Computed values

Formula; Space group; Theory; Remark; Net magnetic moment [μB per formula unit]
Bi2GeTe4; R3m; r2SCAN+rVV10; -; 0.00
S4SiTe; C2/m; r2SCAN+rVV10; -; 0.00
GaGdHg; P63/mmc; PBEsol; another spin order may be lower; 7.39
NdFe2Si2; I4/mmm; TM; -; 2.78
FeMnNi5Pd; Amm2; LDA; another spin order may be lower; 9.39
Co8Cu6Ni; P-3m1; r²SCAN; the magnetic order is undecided; 15.36
O4SnTl4; I41/a; r²SCAN; -; 0.00
LiNa3O5W; P-1; r²SCAN; -; 0.00
AsKMn; P4/nmm; PBE; -; 0.00
BaLaCuO2(BO3); P4bm; r²SCAN; -; 0.00
InMn4O24Sb4Sr7; P1; HSE06; -; 1.00
CsGeP3Zn2; Ama2; r²SCAN; -; 0.00
Cs2CuHS2; P21/m; r2SCAN+rVV10; -; 0.00
sodium monoxide; I4/mmm; r²SCAN; -; 0.00
Cu4SnY; F-43m; r²SCAN; -; 0.00
Fe2P-type GePd2; -; PBEsol; -; 0.00
OTi6; P-31m; r²SCAN; -; 0.00
Ba2ZnGe2O7; P-421m; r2SCAN+U; -; 0.00
FeO6Rb2Si2; C2221; r²SCAN; another spin order may be lower; 4.00
Mo2NSnTa; P4/nmm; r²SCAN; -; 0.00
GeMg2Ni3; P63/mmc; r2SCAN+rVV10; -; 0.00
AsO6Pr3; P21; r²SCAN; 4f moments left out; 0.00
Al4P3Si9; P-4m2; r²SCAN; -; 0.00
NTiV; Pnma; r²SCAN; -; 0.00